Crystal; Space group; Method; Remark; Result
Sr2PtNi3; R-3m, rhombohedral; MACE-MPA-0 (machine-learned potential); -; "cell volume (hexagonal axes) 323.7 Å³; number of formula units Z 3"
La3CoSn; Pm-3m, cubic; optB86b-vdW+U; -; cell volume (Z = 1) 145.3 Å³
B5N4P; R3m, rhombohedral; PET-MAD-S 1.6 (machine-learned potential); -; "cell volume (hexagonal axes) 205.4 Å³; number of formula units Z 3"
Sr3Pd3GaSn2; Amm2, orthorhombic; DFT-r2SCAN; -; "cell volume 428.4 Å³; number of formula units Z 2"
HfZr2Ta5Si4; Cmm2; DFT-PBEsol; -; cell volume (Z = 2) 401.1 Å³
ScV2O6; C2/m, monoclinic; DFT-PBEsol; -; "cell volume (Z = 2) 242.8 Å³; volume per atom 13.49 Å³"
InGaP2; R3m, rhombohedral; PET-MAD-S 1.6 (machine-learned potential); -; "cell volume (hexagonal axes) 550.8 Å³; number of atoms in the cell 24; volume per atom 22.95 Å³"
MnCr2WO8; Cmmm; DFT-PBEsol; not the ground state; "cell volume 238.1 Å³; number of formula units Z 2"
SrI2; Pbca; DFT-HSE06; -; "cell volume 1031 Å³; number of atoms in the cell 24; volume per atom 42.98 Å³"
MgCdGe2P4; I-4, tetragonal; r²SCANh; -; "cell volume 353.8 Å³; number of atoms in the cell 16"
ZnSeO3; Pbca, orthorhombic; r²SCAN0; -; cell volume (40 atoms) 533.6 Å³
Ga2NP; Pmc2_1, orthorhombic; PET-OMat-S (machine-learned potential); -; "cell volume 127.2 Å³; number of atoms in the cell 8; volume per atom 15.90 Å³"
WMoPtNi; Pmmm; HSEsol; -; cell volume (Z = 1) 54.91 Å³
cubic BaZrO3; Pm-3m; DFT-PBEsol; -; "cell volume 73.16 Å³; number of formula units Z 1"
Mg6PtAg2; P-3m1, trigonal; DFT-r2SCAN; -; "cell volume 167.4 Å³; number of atoms in the cell 9; volume per atom 18.60 Å³"
LaZnSi; P4/nmm, tetragonal; DFT-HSE06; -; "cell volume 139.6 Å³; number of atoms in the cell 6"
ZnGa4ON4; R3m, rhombohedral; DFT-r2SCAN; -; "cell volume (hexagonal axes) 343.8 Å³; number of atoms in the cell 30"
MgHf4O9; I-4; DFT-r2SCAN; -; "cell volume 315.0 Å³; number of formula units Z 2; volume per atom 11.25 Å³"
PbV2O6; C222, orthorhombic; MACE-MPA-0 (machine-learned potential); -; "cell volume 856.2 Å³; number of atoms in the cell 54"
MgTiRhAl; F-43m, cubic; WC; -; cell volume (Z = 4) 240.2 Å³
CuAgSiSe3; P2_1, monoclinic; DFT-HSE06; -; "cell volume 275.5 Å³; number of atoms in the cell 12"
bct In; -; DFT-r2SCAN; -; "cell volume 52.57 Å³; number of atoms in the cell 2"
MgZn3Te2SSe; Amm2, orthorhombic; DFT-PBEsol; -; cell volume (16 atoms) 403.7 Å³
Hf2Zr4Si3; Amm2; DFT-r2SCAN; -; "cell volume 350.7 Å³; number of atoms in the cell 18"
Sc2Co3Ni5; R-3m, rhombohedral; DFT-r2SCAN; -; cell volume (hexagonal axes, 30 atoms) 374.7 Å³
L12 ScPd3; Pm-3m; rVV10; -; cell volume (Z = 1) 65.53 Å³
ZrVSb; I4/mmm, tetragonal; optB86b-vdW; -; cell volume (12 atoms) 232.6 Å³
Sc3CuO; R-3c, rhombohedral; r²SCAN+rVV10; -; "cell volume (hexagonal axes) 474.0 Å³; number of formula units Z 6"
MnGeO3; P6_3/mmc, hexagonal; DFT-r2SCAN; -; cell volume (10 atoms) 109.7 Å³
LaThSe2; R-3m, rhombohedral; r²SCAN+rVV10; -; "cell volume (hexagonal axes, Z = 3) 323.2 Å³; volume per atom 26.93 Å³"
InSi3N5; P2_1, monoclinic; DFT-r2SCAN; -; "cell volume 208.1 Å³; number of atoms in the cell 18; volume per atom 11.56 Å³"
ZrTi2N3; P-3m1, trigonal; DFT-PBE; -; "cell volume 62.56 Å³; number of atoms in the cell 6"